DFT results

[r2SCAN with HSE06 band edges] Mg3Nb2O8 [Cmce], Mg-site Sm, 8e site (0.25, 0.13, 0.25) (remark: further charges may be stable): PL FWHM (300 K, hole capture, initial charge 0) = 0.68 eV
[PBEsol+DMFT] AlPdY2 [Amm2, orthorhombic]: calculated bandgap = 0.00 eV
[DFT (r2SCAN)] IrRhTa6 [Pm-3, cubic]: tantalum 5d density of states at the Fermi energy per eV per tantalum atom = 0.31, rhodium 4d density of states at the Fermi energy per eV per rhodium atom = 0.28, iridium 5d density of states at the Fermi energy per eV per iridium atom = 0.19
[r2SCAN+rVV10] C28H34N8O8S2 [P-1, triclinic]: number of 2p electrons per nitrogen atom in filled states = 3.9, centroid of the occupied N 2p PDOS (E_VBM = 0) = -5.25 eV, number of 3p electrons per sulfur atom in filled states = 1.4, centroid of the occupied S 3p PDOS (E_VBM = 0) = -6.94 eV
[r2SCAN+U shifted to the HSE06 gap] Br6CeCsNa2 [R3, rhombohedral]: optical absorption edge at 1 μm⁻¹ (direct transitions only) = 6.08 eV, calculated onset energy in excess of the band gap Eg = 1.25 eV, optical absorption edge at 10 μm⁻¹ (direct transitions only) = 6.98 eV, α at 589 nm (direct transitions only) = 0.00 per μm, limiting efficiency of a 0.5-micrometre-thick solar cell based on the direct absorption spectrum = 0.0 %
[DFT (r2SCAN)] Ca4Au5Ge2 [P2/m]: bare plasma frequency ωpl = 3.75 eV, vF,rms = 5.51 ×10⁵ m/s, bulk resistivity × electron mean free path = 21.0 ×10⁻¹⁶ Ω m², smallest principal plasma frequency = 3.43 eV, largest principal plasma frequency = 4.00 eV, figure of merit ρλ along the optimal transport axis = 19.4 ×10⁻¹⁶ Ω m²
[DFT (r2SCAN)] ZnInGaSeS3 [P1]: shear modulus G = 24.0 GPa, Young's modulus (Y) = 60.6 GPa, negative ratio of transverse to axial strain = 0.27, D_calc = 4.27 g/cc, hydrostatic bulk modulus = 42.8 GPa, universal anisotropy = 1.1
[r2SCAN+U] Ni2O3Sb [P-1, triclinic]: DOS effective mass md* of the conduction band = 1.0 m0, effective conduction band density of states (300 K) = 2.7e+19 cm^-3, energy distance to the next-lowest conduction band with the same spin orientation = 0.56 eV, hole eff. mass = 3.3 m0, hole density-of-states effective mass = 5.5 m0, valence band effective density of states Nv at room temperature = 3.2e+20 cm^-3
[r2SCAN+rVV10 with HSE06 band edges] R-3m Bi(01-12) on R-3c AlF3(10-14) (remark: this method failed a lab check: a barrier's change between two metals on one substrate): n-type Schottky barrier = 1.07 eV, p-type Schottky barrier = 9.68 eV
[BLYP] AlBiO2S [P4mm, tetragonal]: lowest zone-center optical phonon frequency (negative if imaginary) = 120.5 cm-1
[DFT-PBEsol] C4Hf3Nb [Cmmm, orthorhombic], Si_C defect (next to 4 Hf and 2 Nb), 1 in 16: electronic DOS in a window of about ±0.4 eV centered on the Fermi energy = 0.250 states/eV per atom
[r2SCAN+rVV10] cubic LaPd3(111)/orthorhombic FeP2(001) interface (remark: this method failed a lab check: work of separation): ideal work of separation (W_sep) = 2.93 J m⁻²
[DFT (r2SCAN)] FeGe2Mn3 [Ibam, orthorhombic]: magnetization M = 0.00 μB per atom
[DFT (r2SCAN)] CaMgPt2Ge2 [P-3m1]: spectral width of the hyperbolic regime = 0.49 eV, interband ε2 averaged over 800–2500 nm = 18
[DFT (LDA)] wurtzite MgSe, +2.25% uniaxial strain along [1-100]: elastic strain energy = 1.634 meV atom⁻¹, σ (uniaxial, tension positive) = 0.986 GPa
[r2SCAN+rVV10] BrCuPPm [R-3m, rhombohedral]: mh* (ab plane) = 1.4 m0, effective mass of holes in the c direction = 10 m0
[DFT (r2SCAN)] B4C4Nb7 [Immm, orthorhombic]: ħω_ph at 50% of cumulative ρ(77 K) = 19 meV
[DFT (r2SCAN)] AgGaSn [Cm, monoclinic]: spectral width of the hyperbolic regime = 0.00 eV, interband ε2 averaged over 800–2500 nm = 73
[PET-OMat-S (machine-learned potential)] PdNi2Zn [P4/mmm]: compression modulus = 162 GPa
[CCSD(T) embedded in RPA+] Si, Ge migration by the interstitial mechanism, diamond-cubic, charge +2 (remark: In r2SCAN, at the highest saddle, a mostly empty level lies below the host's valence edge, so the defect may not quite hold this charge there; In earlier runs, with structures that HSE06 relaxed itself, its barrier was 1.39 eV, so r2SCAN's may not suit this or the later methods; The program warned of gap_may_close; The program warned of embedding_orbital_count_uncertain and gap_may_close): energy barrier for migration in three dimensions = 1.43 eV
[r2SCAN+rVV10 with HSE06 band edges] cubic NaCl(100)/cubic ZrOS(100) heterointerface: VBO (NaCl relative to ZrOS) = -2.51 eV, CBO (NaCl relative to ZrOS) = 0.694 eV
[DFT (r2SCAN)] CrMn6N2Sn [P4/mmm, tetragonal]: density of electronic states at εF = 0.43 per eV per atom
[EAM (force field)] Cu5Mo [Cmmm, orthorhombic] (remark: doubtful: it relaxed to a cell whose proportions differ from the given one's by over 8%; without LO-TO splitting): highest optical phonon frequency at Γ = 244 cm-1
[r2SCAN with HSE06 band edges] α-AlF3 [R-3c], Be on Al's site (remark: further charges may be stable): acceptor ionization energy (-/0) = 3.73 eV, charge-state transition level (-/0) under the CBM = 6.78 eV